MgSc2S4(110)/CuCl(110)
functional: r²SCAN+rVV10
W_sep: 0.70 J/m^2
shortest film–substrate distance: 2.16 angstrom
interface dipole (ID): -0.46 eV